Compound; Space group; Method; Remark; Result
La2HfO5; Pnma; DFT (r2SCAN); -; "highest lattice vibrational frequency 766 cm-1; maximum ωLO(Γ) 755 cm-1; first moment of the normalized phonon density of states 299 cm-1; TD derived from the average phonon frequency 574 K; maximum phonon gap 60 cm-1; E_ZPE 55.7 meV per atom"
Ba3Fe2O6; I4/mmm; r2SCAN+U; -; "highest lattice vibrational frequency 633 cm-1; maximum ωLO(Γ) 627 cm-1; first moment of the normalized phonon density of states 263 cm-1; TD derived from the average phonon frequency 505 K; maximum phonon gap 57 cm-1; E_ZPE 49.0 meV per atom"
BaAg2GeTe3Se; P1; r2SCAN+rVV10; may be too low, without LO-TO splitting; highest lattice vibrational frequency 266 cm-1
LaNi4Si; Cmmm; DFT (r2SCAN); -; "highest lattice vibrational frequency 367 cm-1; first moment of the normalized phonon density of states 184 cm-1; TD derived from the average phonon frequency 352 K; maximum phonon gap 55 cm-1; E_ZPE 34.1 meV per atom; heat capacity per unit mass at constant volume and 298 K 0.346 J g⁻¹ K⁻¹"
CsC2N5; C2/c; DFT (r2SCAN); -; "highest lattice vibrational frequency 2301 cm-1; maximum ωLO(Γ) 2301 cm-1; first moment of the normalized phonon density of states 624 cm-1; TD derived from the average phonon frequency 1197 K; maximum phonon gap 867 cm-1; E_ZPE 116.1 meV per atom"
LaZnPO; P4/nmm; DFT (r2SCAN); -; "highest lattice vibrational frequency 547 cm-1; maximum ωLO(Γ) 547 cm-1; first moment of the normalized phonon density of states 221 cm-1; TD derived from the average phonon frequency 424 K; maximum phonon gap 0 cm-1; E_ZPE 41.1 meV per atom"
Si2Te3; P-31m; r2SCAN+rVV10; -; "highest lattice vibrational frequency 492 cm-1; first moment of the normalized phonon density of states 162 cm-1; TD derived from the average phonon frequency 312 K; maximum phonon gap 128 cm-1; E_ZPE 30.2 meV per atom; heat capacity per unit mass at constant volume and 298 K 0.265 J g⁻¹ K⁻¹"
lithium triniobate (LiNb3O8); P21/c; DFT (r2SCAN); -; "highest lattice vibrational frequency 912 cm-1; maximum ωLO(Γ) 910 cm-1; first moment of the normalized phonon density of states 378 cm-1; TD derived from the average phonon frequency 725 K; maximum phonon gap 82 cm-1; E_ZPE 70.3 meV per atom"
K2S; Fm-3m; r2SCAN+rVV10; -; "highest lattice vibrational frequency 242 cm-1; maximum ωLO(Γ) 242 cm-1; first moment of the normalized phonon density of states 130 cm-1; TD derived from the average phonon frequency 250 K; maximum phonon gap 9 cm-1; E_ZPE 24.3 meV per atom"
Dy2Fe2Si2C; C2/m; DFT (r2SCAN); -; "highest lattice vibrational frequency 850 cm-1; first moment of the normalized phonon density of states 270 cm-1; TD derived from the average phonon frequency 518 K; maximum phonon gap 340 cm-1; E_ZPE 50.2 meV per atom; heat capacity per unit mass at constant volume and 298 K 0.294 J g⁻¹ K⁻¹"
Hf2Mn; Fd-3m; DFT (r2SCAN); -; "highest lattice vibrational frequency 225 cm-1; first moment of the normalized phonon density of states 134 cm-1; TD derived from the average phonon frequency 256 K; maximum phonon gap 20 cm-1; E_ZPE 24.9 meV per atom; heat capacity per unit mass at constant volume and 298 K 0.175 J g⁻¹ K⁻¹"
K6CuSi2O8; P-1; DFT (r2SCAN); -; "highest lattice vibrational frequency 987 cm-1; maximum ωLO(Γ) 987 cm-1; first moment of the normalized phonon density of states 329 cm-1; TD derived from the average phonon frequency 630 K; maximum phonon gap 206 cm-1; E_ZPE 61.1 meV per atom"